r²SCAN run on MgB7 (space group Imma), (110) surface, ending in half a plane of B over B and, on the other side, ending in half a plane of B over Mg finished: averaged surface energy E_surf = 2.90 J/m^2, azimuthally averaged mean surface stress (tensile > 0) = 1.3 N/m
r2SCAN+U run on tetragonal K6Co2O5 (space group P4_2/mnm, no. 136), (110) surface plane, CoO2 termination above 4 K and, on the other side, K termination above K6Co2O6 finished: averaged surface energy E_surf = 0.36 J/m^2, occupied surface-state level above the bulk VBM = 0.24 eV, energy separation of unfilled surface states below the conduction-band bottom = 0.70 eV, azimuthally averaged mean surface stress (tensile > 0) = 0.5 N/m
r²SCAN run on rhombohedral Hf3TaC4 (space group R-3m, no. 166), (0001) surface plane, a half-occupied layer of Hf termination above C, Hf, C and Hf and, on the other side, a half-occupied layer of Hf termination above C and Ta finished: averaged surface energy E_surf = 4.25 J/m^2, azimuthally averaged mean surface stress (tensile > 0) = 0.6 N/m
r²SCAN run on antiperovskite Ti3AlN, (110) surface plane, TiAlN termination above 2 Ti and, on the other side, 2 Ti termination above TiAlN finished: averaged surface energy E_surf = 2.47 J/m^2, azimuthally averaged mean surface stress (tensile > 0) = 2.2 N/m